Computed values

formula  space group  functional  result
Zr3Co2Ru  Cmmm  DFT (r2SCAN)  unscreened Drude ħω_p 4.55 eV; minimum unscreened plasma energy over polarizations 4.08 eV; lowest plasmon excitation energy 13.57 eV; solar energy absorption of an opaque layer 47 %; daylight transmittance of a 10 nm film 21 %; width of the hyperbolic region 0.00 eV
AgInLaSr  F-43m  DFT (r2SCAN)  unscreened Drude ħω_p 3.90 eV; lowest plasmon excitation energy 10.48 eV; plasmonic FOM (−Re ε/Im ε) at 633 nm 0.13; solar energy absorption of an opaque layer 44 %; daylight transmittance of a 10 nm film 28 %; mean imaginary part of the interband dielectric function from 800 to 2500 nm 22
Y$_2$Zn$_3$  Immm  DFT (r2SCAN)  unscreened Drude ħω_p 4.16 eV; minimum unscreened plasma energy over polarizations 2.96 eV; lowest plasmon excitation energy 12.75 eV; plasmonic FOM (−Re ε/Im ε) at 633 nm 0.87; solar energy absorption of an opaque layer 37 %; daylight transmittance of a 10 nm film 40 %
AgSi$_4$Sr$_2$Zn$_3$  P-4m2  DFT (r2SCAN)  unscreened Drude ħω_p 4.52 eV; minimum unscreened plasma energy over polarizations 2.24 eV; lowest plasmon excitation energy 13.76 eV; solar energy absorption of an opaque layer 45 %; daylight transmittance of a 10 nm film 27 %; width of the hyperbolic region 0.00 eV
Mo3Cr  Fm-3m  DFT (r2SCAN)  unscreened Drude ħω_p 5.52 eV; lowest plasmon excitation energy 11.05 eV; solar energy absorption of an opaque layer 35 %; daylight transmittance of a 10 nm film 12 %; mean imaginary part of the interband dielectric function from 800 to 2500 nm 57
CaPt$_4$Sr  F-43m  DFT (r2SCAN)  unscreened Drude ħω_p 4.69 eV; lowest plasmon excitation energy 5.58 eV; plasmonic FOM (−Re ε/Im ε) at 633 nm 0.44; solar energy absorption of an opaque layer 38 %; daylight transmittance of a 10 nm film 28 %; mean imaginary part of the interband dielectric function from 800 to 2500 nm 30
Au$_6$CaIn$_2$  C2/m  DFT (r2SCAN)  unscreened Drude ħω_p 5.44 eV; minimum unscreened plasma energy over polarizations 5.06 eV; lowest plasmon excitation energy 10.60 eV; plasmonic FOM (−Re ε/Im ε) at 633 nm 0.72; solar energy absorption of an opaque layer 28 %; daylight transmittance of a 10 nm film 22 %
ScMgCd2  Fm-3m  DFT (r2SCAN)  unscreened Drude ħω_p 5.23 eV; lowest plasmon excitation energy 9.79 eV; plasmonic FOM (−Re ε/Im ε) at 633 nm 0.06; solar energy absorption of an opaque layer 43 %; daylight transmittance of a 10 nm film 36 %; mean imaginary part of the interband dielectric function from 800 to 2500 nm 24
Ba$_2$O$_6$SnY  Fm-3m  DFT (r2SCAN)  unscreened Drude ħω_p 1.66 eV; lowest plasmon excitation energy 1.09 eV; width of the transparent region above the plasmon frequency 5.11 eV; solar energy absorption of an opaque layer 83 %; daylight transmittance of a 10 nm film 98 %; mean imaginary part of the interband dielectric function from 800 to 2500 nm 0.58
Zr3Al5  Cmcm  DFT (r2SCAN)  unscreened Drude ħω_p 2.97 eV; minimum unscreened plasma energy over polarizations 2.66 eV; lowest plasmon excitation energy 16.11 eV; solar energy absorption of an opaque layer 46 %; daylight transmittance of a 10 nm film 24 %; width of the hyperbolic region 0.00 eV
RhSnY  Pnma  DFT (r2SCAN)  unscreened Drude ħω_p 3.84 eV; minimum unscreened plasma energy over polarizations 2.85 eV; lowest plasmon excitation energy 14.02 eV; solar energy absorption of an opaque layer 45 %; daylight transmittance of a 10 nm film 28 %; width of the hyperbolic region 0.00 eV
Ag$_4$MgSn$_3$Sr$_2$  P-4m2  DFT (r2SCAN)  unscreened Drude ħω_p 4.46 eV; minimum unscreened plasma energy over polarizations 4.17 eV; lowest plasmon excitation energy 10.93 eV; plasmonic FOM (−Re ε/Im ε) at 633 nm 0.40; solar energy absorption of an opaque layer 40 %; daylight transmittance of a 10 nm film 37 %
Al$_2$NaRbSi$_2$  P4mm  DFT (r2SCAN)  unscreened Drude ħω_p 1.76 eV; minimum unscreened plasma energy over polarizations 0.13 eV; lowest plasmon excitation energy 0.57 eV; width of the transparent region above the plasmon frequency 0.04 eV; solar energy absorption of an opaque layer 63 %; daylight transmittance of a 10 nm film 35 %
Nb5B2As  I4/mcm  DFT (r2SCAN)  unscreened Drude ħω_p 3.21 eV; lowest plasmon excitation energy 21.73 eV; solar energy absorption of an opaque layer 44 %; daylight transmittance of a 10 nm film 21 %; width of the hyperbolic region 0.00 eV; mean imaginary part of the interband dielectric function from 800 to 2500 nm 41
Sr3Rh4Ge4  Immm  DFT (r2SCAN)  unscreened Drude ħω_p 3.12 eV; minimum unscreened plasma energy over polarizations 1.94 eV; lowest plasmon excitation energy 13.86 eV; plasmonic FOM (−Re ε/Im ε) at 633 nm 0.17; solar energy absorption of an opaque layer 44 %; daylight transmittance of a 10 nm film 31 %
Ga$_2$Pt$_2$Sr  I4/mmm  DFT (r2SCAN)  unscreened Drude ħω_p 6.09 eV; minimum unscreened plasma energy over polarizations 4.70 eV; lowest plasmon excitation energy 12.93 eV; plasmonic FOM (−Re ε/Im ε) at 633 nm 0.95; solar energy absorption of an opaque layer 32 %; daylight transmittance of a 10 nm film 38 %
Au$_2$Ga$_3$Mg$_3$Pd  P-62m  DFT (r2SCAN)  unscreened Drude ħω_p 5.86 eV; minimum unscreened plasma energy over polarizations 5.78 eV; lowest plasmon excitation energy 12.20 eV; plasmonic FOM (−Re ε/Im ε) at 633 nm 0.91; solar energy absorption of an opaque layer 29 %; daylight transmittance of a 10 nm film 27 %
SiSnTe$_2$Zr$_2$  P-4m2  DFT (r2SCAN)  unscreened Drude ħω_p 1.91 eV; minimum unscreened plasma energy over polarizations 1.02 eV; lowest plasmon excitation energy 17.36 eV; solar energy absorption of an opaque layer 52 %; daylight transmittance of a 10 nm film 22 %; width of the hyperbolic region 0.20 eV
AuRhTe4  C2/m  r2SCAN+rVV10  unscreened Drude ħω_p 3.88 eV; minimum unscreened plasma energy over polarizations 2.19 eV; lowest plasmon excitation energy 17.72 eV; plasmonic FOM (−Re ε/Im ε) at 633 nm 0.30; solar energy absorption of an opaque layer 36 %; daylight transmittance of a 10 nm film 19 %
Co$_3$Sc$_2$Ta  Cmmm  DFT (r2SCAN)  unscreened Drude ħω_p 3.66 eV; minimum unscreened plasma energy over polarizations 2.81 eV; lowest plasmon excitation energy 15.72 eV; solar energy absorption of an opaque layer 50 %; daylight transmittance of a 10 nm film 22 %; width of the hyperbolic region 0.00 eV
TaRh3Zn2  P4/mmm  DFT (r2SCAN)  unscreened Drude ħω_p 2.89 eV; minimum unscreened plasma energy over polarizations 2.76 eV; lowest plasmon excitation energy 13.64 eV; solar energy absorption of an opaque layer 46 %; daylight transmittance of a 10 nm film 26 %; width of the hyperbolic region 0.00 eV
AgLa$_2$NiZn  P2$_1$/m  DFT (r2SCAN)  unscreened Drude ħω_p 2.85 eV; minimum unscreened plasma energy over polarizations 2.25 eV; lowest plasmon excitation energy 11.54 eV; plasmonic FOM (−Re ε/Im ε) at 633 nm 0.30; solar energy absorption of an opaque layer 39 %; daylight transmittance of a 10 nm film 27 %
Cu$_5$GaZn$_7$  Imm2  DFT (r2SCAN)  unscreened Drude ħω_p 5.25 eV; minimum unscreened plasma energy over polarizations 4.75 eV; lowest plasmon excitation energy 12.72 eV; plasmonic FOM (−Re ε/Im ε) at 633 nm 1.1; solar energy absorption of an opaque layer 21 %; daylight transmittance of a 10 nm film 15 %
Pt$_2$RhY$_3$Zn$_3$  P-62m  DFT (r2SCAN)  unscreened Drude ħω_p 3.58 eV; minimum unscreened plasma energy over polarizations 3.25 eV; lowest plasmon excitation energy 13.81 eV; plasmonic FOM (−Re ε/Im ε) at 633 nm 0.62; solar energy absorption of an opaque layer 38 %; daylight transmittance of a 10 nm film 37 %
Pt$_4$Ru  I4/m  DFT (r2SCAN)  unscreened Drude ħω_p 5.43 eV; minimum unscreened plasma energy over polarizations 5.34 eV; plasmonic FOM (−Re ε/Im ε) at 633 nm 1.0; solar energy absorption of an opaque layer 19 %; daylight transmittance of a 10 nm film 13 %; width of the hyperbolic region 0.00 eV
Ag$_6$MgZn  P4/mmm  DFT (r2SCAN)  unscreened Drude ħω_p 8.23 eV; plasmonic FOM (−Re ε/Im ε) at 633 nm 7.2; solar energy absorption of an opaque layer 13 %; daylight transmittance of a 10 nm film 57 %; width of the hyperbolic region 0.00 eV; mean imaginary part of the interband dielectric function from 800 to 2500 nm 10
IrSi$_2$Y$_6$  P-62m  DFT (r2SCAN)  unscreened Drude ħω_p 1.97 eV; minimum unscreened plasma energy over polarizations 1.70 eV; lowest plasmon excitation energy 13.65 eV; solar energy absorption of an opaque layer 49 %; daylight transmittance of a 10 nm film 38 %; width of the hyperbolic region 0.00 eV
CrPd$_3$Ti$_4$  P4/mmm  DFT (r2SCAN)  unscreened Drude ħω_p 3.38 eV; minimum unscreened plasma energy over polarizations 2.87 eV; lowest plasmon excitation energy 11.03 eV; plasmonic FOM (−Re ε/Im ε) at 633 nm 0.17; solar energy absorption of an opaque layer 40 %; daylight transmittance of a 10 nm film 28 %
DyGeIr  Pnma  DFT (r2SCAN)  unscreened Drude ħω_p 2.79 eV; minimum unscreened plasma energy over polarizations 2.31 eV; lowest plasmon excitation energy 17.45 eV; solar energy absorption of an opaque layer 53 %; daylight transmittance of a 10 nm film 31 %; width of the hyperbolic region 0.00 eV
Au$_4$Mg$_2$Sr$_3$  C2/m  DFT (r2SCAN)  unscreened Drude ħω_p 3.99 eV; minimum unscreened plasma energy over polarizations 3.43 eV; lowest plasmon excitation energy 8.15 eV; plasmonic FOM (−Re ε/Im ε) at 633 nm 0.80; solar energy absorption of an opaque layer 33 %; daylight transmittance of a 10 nm film 39 %
Nb$_2$RhTi$_2$  I4/mmm  DFT (r2SCAN)  unscreened Drude ħω_p 5.27 eV; minimum unscreened plasma energy over polarizations 3.07 eV; lowest plasmon excitation energy 10.99 eV; plasmonic FOM (−Re ε/Im ε) at 633 nm 0.37; solar energy absorption of an opaque layer 33 %; daylight transmittance of a 10 nm film 18 %
Ca$_2$HfP$_4$Zr  P2/m  DFT (r2SCAN)  unscreened Drude ħω_p 1.93 eV; minimum unscreened plasma energy over polarizations 1.68 eV; lowest plasmon excitation energy 17.12 eV; solar energy absorption of an opaque layer 59 %; daylight transmittance of a 10 nm film 37 %; width of the hyperbolic region 0.00 eV